Calculated properties

[r2SCAN+rVV10, harmonic] orthorhombic GeSi₂C₃ (space group #36): r2SCAN ratio of the top to the bottom of the first phonon gap (1 if gapless) = 1.22, zero-point energy EZP from r2SCAN phonons = 104.2 meV/atom, r²SCAN-calculated S_vib at 298 K = 60.6 J/(mol K)
[r2SCAN, harmonic] double perovskite Sr₂ScNbO₆ (space group #14): r2SCAN ratio of the top to the bottom of the first phonon gap (1 if gapless) = 1.08, zero-point energy EZP from r2SCAN phonons = 58.5 meV/atom, r²SCAN-calculated S_vib at 298 K = 222 J/(mol K)
[r2SCAN, harmonic] tetragonal Re₄Al₃ (space group #139): r2SCAN ratio of the top to the bottom of the first phonon gap (1 if gapless) = 1.12, zero-point energy EZP from r2SCAN phonons = 43.9 meV/atom, r²SCAN-calculated S_vib at 298 K = 179.9 J/(mol K)
[r2SCAN, harmonic] hexagonal V₂GaN (space group #194): r2SCAN ratio of the top to the bottom of the first phonon gap (1 if gapless) = 1.59, zero-point energy EZP from r2SCAN phonons = 55.8 meV/atom, r²SCAN-calculated S_vib at 298 K = 88.8 J/(mol K)
[r2SCAN, harmonic] cubic Ti₆MnGe (space group #210): r2SCAN ratio of the top to the bottom of the first phonon gap (1 if gapless) = 1, zero-point energy EZP from r2SCAN phonons = 33.2 meV/atom, r²SCAN-calculated S_vib at 298 K = 244.8 J/(mol K)
[r2SCAN, harmonic] monoclinic ZrTi₄N₆ (space group #12): r2SCAN ratio of the top to the bottom of the first phonon gap (1 if gapless) = 1, zero-point energy EZP from r2SCAN phonons = 71.6 meV/atom, r²SCAN-calculated S_vib at 298 K = 177 J/(mol K)
[r2SCAN, harmonic] monoclinic TiNi₈Ga₃ (space group #10): r2SCAN ratio of the top to the bottom of the first phonon gap (1 if gapless) = 1, zero-point energy EZP from r2SCAN phonons = 36.2 meV/atom, r²SCAN-calculated S_vib at 298 K = 344 J/(mol K), CV per unit volume at 298 K (r²SCAN, harmonic) = 3.34 MJ/(m³·K)
[r2SCAN, harmonic] Ti₂PbC MAX phase: r2SCAN ratio of the top to the bottom of the first phonon gap (1 if gapless) = 1.56, zero-point energy EZP from r2SCAN phonons = 53.2 meV/atom, r²SCAN-calculated S_vib at 298 K = 100.0 J/(mol K)
[r2SCAN, harmonic] Cu8Si (space group I4/mmm): r2SCAN ratio of the top to the bottom of the first phonon gap (1 if gapless) = 1.02, zero-point energy EZP from r2SCAN phonons = 32.8 meV/atom, r²SCAN-calculated S_vib at 298 K = 281.7 J/(mol K)
[r2SCAN, harmonic] Be7BO7N (space group P3m1): r2SCAN ratio of the top to the bottom of the first phonon gap (1 if gapless) = 1, zero-point energy EZP from r2SCAN phonons = 121.9 meV/atom, r²SCAN-calculated S_vib at 298 K = 101 J/(mol K)
[r2SCAN, harmonic] CoNiGaSnGe (space group P3m1): r2SCAN ratio of the top to the bottom of the first phonon gap (1 if gapless) = 1, zero-point energy EZP from r2SCAN phonons = 28.8 meV/atom, r²SCAN-calculated S_vib at 298 K = 175.0 J/(mol K)
[r2SCAN, harmonic] cubic Sr₃Al₂Si₃O₁₂ (space group #230): r2SCAN ratio of the top to the bottom of the first phonon gap (1 if gapless) = 1.27, zero-point energy EZP from r2SCAN phonons = 83.9 meV/atom, r²SCAN-calculated S_vib at 298 K = 290 J/(mol K)
[r2SCAN, harmonic] rhombohedral LuHfN₂ (space group #166): r2SCAN ratio of the top to the bottom of the first phonon gap (1 if gapless) = 2.14, zero-point energy EZP from r2SCAN phonons = 59.4 meV/atom, r²SCAN-calculated S_vib at 298 K = 87.6 J/(mol K)
[r2SCAN, harmonic] trigonal Cs₂RbH₃ (space group #164), element: H: r2SCAN ratio of the top to the bottom of the first phonon gap (1 if gapless) = 5.14, zero-point energy EZP from r2SCAN phonons = 53.8 meV/atom, r²SCAN-calculated S_vib at 298 K = 210.0 J/(mol K), mean vibrational frequency of the hydrogen atoms calculated with r2SCAN = 529 cm-1, r²SCAN average force constant of hydrogen = 17 N/m, one-dimensional root-mean-square displacement of hydrogen at 0 K from r2SCAN = 0.1821 angstrom
[r2SCAN, harmonic] cubic Ag₂Pd₂O₇ (space group #227): r2SCAN ratio of the top to the bottom of the first phonon gap (1 if gapless) = 1.15, zero-point energy EZP from r2SCAN phonons = 64.5 meV/atom, r²SCAN-calculated S_vib at 298 K = 217 J/(mol K)
[r2SCAN, harmonic] hexagonal DyAl₃ (space group #194): r2SCAN ratio of the top to the bottom of the first phonon gap (1 if gapless) = 1.03, zero-point energy EZP from r2SCAN phonons = 38.9 meV/atom, r²SCAN-calculated S_vib at 298 K = 111.2 J/(mol K)